According to TPSS, PdGa<sub>6</sub> (P4/mmm) (remark: doubtful: it includes the strain energy of another functional's geometry) has an enthalpy of formation of -0.16 eV/atom.
At the r²SCAN level, Ba<sub>2</sub>Pt<sub>4</sub>AgAs<sub>3</sub> (P-4m2) shows a Ba 5p PDOS per atom integrated over occupied states of 6.0, an occupied Ba 5p band center relative to the Fermi level of -13.20 eV, a Pt 5d PDOS per atom integrated over occupied states of 9.1, an occupied Pt 5d band center relative to the Fermi level of -3.21 eV, an Ag 4d PDOS per atom integrated over occupied states of 9.8 and an occupied Ag 4d band center relative to the Fermi level of -4.78 eV.
At the r²SCAN level, Cr<sub>5</sub>Te<sub>6</sub>Se<sub>2</sub> (C2/m) shows a selenium electric field gradient (V<sub>zz</sub>) of -3.33 ×10²¹ V/m² and an asymmetry parameter of the electric field gradient at Se of 0.75.
At the r²SCAN level, Sc<sub>3</sub>Co<sub>8</sub>Zn (R3m) shows a zinc electric field gradient (V<sub>zz</sub>) of -0.15 ×10²¹ V/m², an asymmetry parameter of the electric field gradient at Zn of 0.00, a modulus of the zinc nuclear quadrupole coupling e²Qq/h of 0.433 MHz and a highest NQR transition frequency for Zn of 0.130 MHz.
According to r²SCAN, Lu<sub>6</sub>In<sub>2</sub>S<sub>7</sub>O<sub>5</sub> (P1) has a theoretical density of 6.780 g/cm3, an average nearest-neighbor distance of 2.291 angstrom, an a of 6.928 angstrom, a b lattice parameter of 7.376 angstrom, a cell length c of 7.616 angstrom and a mean interatomic distance between oxygen and its 4 nearest neighbouring atoms of 2.329 angstrom.
At the r²SCAN level, Sr<sub>2</sub>InSn<sub>4</sub> (P2<sub>1</sub>/m) (remark: metallic, and in good metals electrons carry most of the heat) shows a bulk modulus divided by modulus of rigidity of 3.22, a v<sub>l</sub> of 2.94 km s⁻¹, a shear sound velocity of 1.38 km s⁻¹, a mean acoustic wave velocity of 1.55 km s⁻¹, a T<sub>D</sub> of 147 K and a κ<sub>L</sub>,min of 0.32 W m⁻¹ K⁻¹.
According to r2SCAN+rVV10, C<sub>9</sub>H<sub>9</sub>ClN<sub>4</sub>O (P-1) has a b-axis hole effective mass of 3.6 m0 and a hole effective mass at 4° from the a axis of 23 m0.
At the r2SCAN+rVV10 with HSE06 band edges level, Ag(111) on Ca-ended CaSnO3(010) (orthorhombic perovskite structure) shows an n-type SBH of 1.06 eV.
According to r²SCAN, Ra<sub>2</sub>B<sub>2</sub>O<sub>5</sub> (P-1) has a m<sub>e</sub>* at 4° from b of 0.40 m0 and an electron effective mass perpendicular to that direction of 0.46 m0.
At the r2SCAN+U level, MgMnUO<sub>6</sub> (P4<sub>2</sub>nm) shows an electron mass m* in the basal (ab) plane of 5.3 m0 and a c-axis electron effective mass of 21 m0.
According to DD-RSH-CAM, a nitrogen monovacancy (V<sub>N</sub>) in GaN (remark: further charges may be stable) has a transition level (+3/+1) above E<sub>v</sub> of 0.89 eV, a transition level (+3/+1) below E<sub>c</sub> of 2.74 eV, a donor level (+1/0) above E<sub>v</sub> of 3.58 eV and a donor level (+1/0) below E<sub>c</sub> of 0.05 eV.
At the r²SCAN level, Ho<sub>5</sub>Ni<sub>2</sub>Bi (I4/mcm) shows a reflectance at 450 nm of 42 %, a reflectance at 550 nm of 50 %, a reflectance at 633 nm of 53 % and a reflectance at 650 nm of 53 %.